[r2SCAN+rVV10] LiCuAl₂Se₄ (lithium copper aluminum selenide) in I-4: net moment = 0.00 μB/formula unit
[r2SCAN] K3Pt7B2 in R-3m: net moment = 0.00 μB/formula unit
[r2SCAN] Ru₂FeSi (ruthenium iron silicide) in Fm-3m: net moment = 4.09 μB/formula unit
[r2SCAN+rVV10] MgMnVTe₃ (magnesium manganese vanadium telluride) in P-6m2: net moment = 0.00 μB/formula unit
[PBE] ZrCoSi (zirconium cobalt silicide) in Pnma: net moment = 0.00 μB/formula unit
[r2SCAN] CaTmS₂ (calcium thulium sulfide) in Fd-3m (remark: 4f moments left out): net moment = 0.00 μB/formula unit
[r2SCAN+rVV10] La2AsP in R-3m: net moment = 0.00 μB/formula unit
[r2SCAN] B₃CaN in P2₁/c: net moment = 0.00 μB/formula unit
[r2SCAN] AlMo₃O₆ (aluminum molybdenum oxide) in P6₃/m: net moment = 0.00 μB/formula unit
[r2SCAN] CN₃Th₄ in R-3m: net moment = 0.00 μB/formula unit
[r2SCAN+U] Fe₃Ge₂O₈ in P2₁/c: net moment = 4.00 μB/formula unit
[r2SCAN+rVV10] La2TeI2 in P-3m1: net moment = 0.00 μB/formula unit
[r2SCAN] BaClFI in I4/mmm: net moment = 0.00 μB/formula unit
[HSE06] HfV₂O₆ (hafnium vanadium oxide) in C2/m (remark: the magnetic order is undecided): net moment = 0.00 μB/formula unit
[r2SCAN] AuAl₃₅N₃₆ (gold aluminum nitride) in P3m1 (remark: the magnetic order is undecided): net moment = 2.00 μB/formula unit
[r2SCAN+rVV10] ZrS2Br2 in C2/m: net moment = 0.00 μB/formula unit